DFT results

Crystal, Symmetry, Case, Functional, Result, measured
CsBiS₂, R3m, in the unit cell of TlBiS₂, evGW0@r2SCAN, calculated minimum direct band gap 2.263 eV, "unstrained CsBiS2 (β, CsSbS2 type, P21/c): band gap 1.43 eV"
Y₂NiB₄O₁₀, P2₁/c, -, r2SCAN+U, r.m.s. amplitude of vibration of yttrium parallel to the a axis at 298 K 0.060 angstrom; rms displacement of Y along the b axis at 298 K 0.056 angstrom; 298 K rms displacement ⟨u_c²⟩^(1/2) of yttrium atoms 0.053 angstrom; r.m.s. amplitude of vibration of nickel parallel to the a axis at 298 K 0.056 angstrom; rms displacement of Ni along the b axis at 298 K 0.066 angstrom; 298 K rms displacement ⟨u_c²⟩^(1/2) of nickel atoms 0.054 angstrom, -
Sc₂CoCuSn₂, Pmc2₁, -, r2SCAN+rVV10, ΔEf -0.50 eV/atom, -
BaHf2O5, C2/m, "Ca substituting for Ba (12-fold site), 1 in 6", DFT-PBEsol, ΔE_sub 0.46 eV, -
Ti₃WC₄, R-3m, -, DFT-r2SCAN, ΔEf -0.75 eV/atom, -
Ag₇Al₃, Amm2, -, DFT-r2SCAN, calculated bandgap 0.00 eV, -
FrGe₂F₅, I4/mmm, -, DFT-PBEsol, frequency of the lowest Γ-point optical mode (negative values denote imaginary frequencies) -291.7 cm⁻¹; direction-averaged optical dielectric constant 3.716; isotropically averaged refractive index n(λ → ∞) 1.928; birefringence (ne − no) -0.225, -
LiAl5S8, P-42m, -, diffusion Monte Carlo on cohesion (with LDA's fixed nodes), E_coh (DMC) 4.43 eV/atom, -
Al₄SbSiTe₃, P3m1, -, r2SCAN+D4, V/N 29.8 A^3/atom, -
CoGaAl, P4₂/mmc, [001] axis strained uniaxially by +3%, WC, N(E) within ~0.2 eV of EF 0.533 states/eV per atom, -
Ba₄Mn₂O₇, Cmce, absolute temperature 300 K, r2SCAN+U, 50% thermal conductivity accumulation frequency at 100 nm grain size 61 cm⁻¹; 90% thermal conductivity accumulation frequency at 100 nm grain size 219 cm⁻¹, -
Cs₂OsI₂Cl₄, I4/mmm, Os-189 Moessbauer spectrometry, r2SCAN+rVV10, Os Mössbauer isomer shift with respect to the ¹⁸⁹Ir source 0.97 mm/s, -